DFT results

Formula  Symmetry  Theory  Result
Hf2FeCu3Al2  P3m1  r2SCAN  occupation n_3p per Al atom 2.6; occupied Al 3p band center relative to the Fermi level -3.04 eV
SrCrTi(PO4)3  R3c  r2SCAN+U  occupation n_2p per O atom 5.0; DOS-weighted average of E − E_VBM over occupied O 2p states -3.48 eV
SrSnSi  C2/m  r2SCAN  occupation n_5s per Sn atom 1.5; occupied Sn 5s band center relative to the Fermi level -7.84 eV; occupation n_5p per Sn atom 3.1; occupied Sn 5p band center relative to the Fermi level -2.99 eV; occupation n_3p per Si atom 3.2; occupied Si 3p band center relative to the Fermi level -3.30 eV
Cs3K2IrO6  C2/m  r2SCAN  occupation n_2p per O atom 5.0; occupied O 2p band center relative to the Fermi level -2.41 eV
ZrCoRhIn  F-43m  r2SCAN  occupation n_4d per Zr atom 3.0; occupied Zr 4d band center relative to the Fermi level -2.56 eV; occupation n_3d per Co atom 7.8; occupied Co 3d band center relative to the Fermi level -2.12 eV; occupation n_4d per Rh atom 8.3; occupied Rh 4d band center relative to the Fermi level -2.73 eV
CaMg14Ti  Pm  r2SCAN  occupation n_3d per Ti atom 3.3; occupied Ti 3d band center relative to the Fermi level -0.83 eV
Ba2In2SnBi4  C2/m  r2SCAN+rVV10  occupation n_5p per Ba atom 6.0; occupied Ba 5p band center relative to the Fermi level -14.41 eV; occupation n_5s per In atom 1.4; occupied In 5s band center relative to the Fermi level -5.31 eV; occupation n_5p per In atom 1.9; occupation n_5s per Sn atom 1.8
Ni6AgAl  P4/mmm  r2SCAN  occupation n_3d per Ni atom 8.9; occupied Ni 3d band center relative to the Fermi level -1.89 eV; occupation n_4d per Ag atom 9.8; occupied Ag 4d band center relative to the Fermi level -5.41 eV; occupation n_3p per Al atom 2.5; occupied Al 3p band center relative to the Fermi level -4.29 eV
Ba2Mg6In3  P-62m  r2SCAN  occupation n_5p per Ba atom 6.0; occupied Ba 5p band center relative to the Fermi level -13.80 eV; occupation n_5s per In atom 1.7; occupied In 5s band center relative to the Fermi level -5.28 eV; occupation n_5p per In atom 3.5; occupied In 5p band center relative to the Fermi level -1.35 eV
CuRh5S8  F-43m  r2SCAN  occupation n_3d per Cu atom 9.6; occupied Cu 3d band center relative to the Fermi level -2.67 eV; occupation n_4d per Rh atom 7.8; occupied Rh 4d band center relative to the Fermi level -3.01 eV; occupation n_3p per S atom 4.4; occupied S 3p band center relative to the Fermi level -4.35 eV
C14H16FN5O3  P-1  r2SCAN+rVV10  occupation n_2p per N atom 3.6; DOS-weighted average of E − E_VBM over occupied N 2p states -5.51 eV; occupation n_2p per F atom 5.2; DOS-weighted average of E − E_VBM over occupied F 2p states -6.57 eV
Bi2Se3  P-3m1  r2SCAN+rVV10  occupation n_6s per Bi atom 2.0; DOS-weighted average of E − E_VBM over occupied Bi 6s states -10.42 eV; occupation n_6p per Bi atom 2.3; occupation n_4p per Se atom 4.5; DOS-weighted average of E − E_VBM over occupied Se 4p states -2.35 eV
CuGaW2O8  C2/c  r2SCAN  occupation n_3d per Cu atom 9.6; DOS-weighted average of E − E_VBM over occupied Cu 3d states -0.86 eV; occupation n_4s per Ga atom 0.5; DOS-weighted average of E − E_VBM over occupied Ga 4s states -8.83 eV; occupation n_4p per Ga atom 0.7; DOS-weighted average of E − E_VBM over occupied Ga 4p states -7.01 eV
C16H13BrFN3O2S  P-1  r2SCAN+rVV10  occupation n_2p per N atom 3.3; DOS-weighted average of E − E_VBM over occupied N 2p states -4.23 eV; occupation n_3p per S atom 1.5; DOS-weighted average of E − E_VBM over occupied S 3p states -7.51 eV; occupation n_4p per Br atom 5.1; DOS-weighted average of E − E_VBM over occupied Br 4p states -2.81 eV
Ba2V2TeO10  Pbca  r2SCAN  occupation n_5p per Te atom 1.2; DOS-weighted average of E − E_VBM over occupied Te 5p states -5.00 eV; occupation n_2p per O atom 4.9; DOS-weighted average of E − E_VBM over occupied O 2p states -2.00 eV
LiZnF3  R3c  r2SCAN  occupation n_3d per Zn atom 10; DOS-weighted average of E − E_VBM over occupied Zn 3d states -2.88 eV; occupation n_2p per F atom 5.8; DOS-weighted average of E − E_VBM over occupied F 2p states -2.61 eV
ScPd6Pt  P4/mmm  r2SCAN  occupation n_3d per Sc atom 1.6; occupied Sc 3d band center relative to the Fermi level -2.66 eV; occupation n_4d per Pd atom 9.3; occupied Pd 4d band center relative to the Fermi level -2.64 eV; occupation n_5d per Pt atom 9.0; occupied Pt 5d band center relative to the Fermi level -2.62 eV
Tl2Bi8S13  C2/m  r2SCAN+rVV10  occupation n_3p per S atom 4.7; DOS-weighted average of E − E_VBM over occupied S 3p states -2.29 eV
CaRhSbO6  P-31c  r2SCAN  occupation n_2p per O atom 5.0; occupied O 2p band center relative to the Fermi level -3.19 eV
RbLuS2  R-3m  r2SCAN+rVV10  occupation n_4p per Rb atom 6.0; DOS-weighted average of E − E_VBM over occupied Rb 4p states -10.38 eV; occupation n_5d per Lu atom 1.8; occupation n_4f per Lu atom 14; DOS-weighted average of E − E_VBM over occupied Lu 4f states -3.58 eV; occupation n_3p per S atom 4.9
HfIr3  Pm-3m  r2SCAN  occupation n_5d per Hf atom 3.1; occupied Hf 5d band center relative to the Fermi level -3.28 eV; occupation n_5d per Ir atom 7.9; occupied Ir 5d band center relative to the Fermi level -3.03 eV
Ce2Ni3ZnSi4  P-4m2  r2SCAN  occupation n_3d per Zn atom 9.9; occupied Zn 3d band center relative to the Fermi level -7.80 eV; occupation n_3p per Si atom 3.0; occupied Si 3p band center relative to the Fermi level -3.34 eV
Mg5CrRh6  Immm  r2SCAN  occupation n_3d per Cr atom 4.8; occupied Cr 3d band center relative to the Fermi level -2.10 eV; occupation n_4d per Rh atom 8.7; occupied Rh 4d band center relative to the Fermi level -2.09 eV
Cs2BrClF8  Immm  r2SCAN  occupation n_2p per F atom 5.5; DOS-weighted average of E − E_VBM over occupied F 2p states -2.92 eV